TaIr5Al4 (space group P4/mmm); BEEF-vdW; volume of the conventional unit cell 142.4 Å³; number of atoms in the cell 10; volume per atom 14.24 Å³
C4H5ON2I (space group #2); r²SCAN+rVV10; volume of the conventional unit cell (Z = 2) 302.1 Å³
stannite Cu2ZnGeSe4 (space group I-42m); CAM-B3LYP; volume of the conventional unit cell 357.2 Å³; number of atoms in the cell 16
BePtV6 (space group #200); r²SCAN; volume of the conventional unit cell 103.9 Å³; number of formula units Z 1
Ga2Os2LaC (space group #123); HSE06; volume of the conventional unit cell (6 atoms) 96.48 Å³
CoSc6Te2 (space group #189); r²SCAN; volume of the conventional unit cell (Z = 1) 195.5 Å³
SrLaAg2Sn2 (space group P-3m1); r²SCAN; volume of the conventional unit cell 166.8 Å³; number of atoms in the cell 6; volume per atom 27.79 Å³
CrSnGe (space group I4mm); optB88-vdW; volume of the conventional unit cell 101.7 Å³; number of formula units Z 2
BeIr4Si2 (space group #62); r²SCAN; volume of the conventional unit cell (28 atoms) 354.2 Å³
NbCu (space group P-6m2); PBEsol; volume of the conventional unit cell (Z = 1) 29.66 Å³
Fe3Co4Ge (space group Im-3m); PBE; volume of the conventional unit cell 186.6 Å³; number of formula units Z 2
Br (space group #87); HSE06+D3; volume of the conventional unit cell (16 atoms) 650.6 Å³
SrSc2O4 (space group Pnma); r²SCAN; volume of the conventional unit cell (28 atoms) 348.9 Å³
Al3In3As2Sb4 (space group #8); PBE; volume of the conventional unit cell (24 atoms) 740.6 Å³
HfCo2Si2 (space group #139); PBE; volume of the conventional unit cell (10 atoms) 134.6 Å³
Mn2Fe3Ni3 (space group P4mm); r²SCAN; volume of the conventional unit cell (Z = 1) 95.90 Å³; volume per atom 11.99 Å³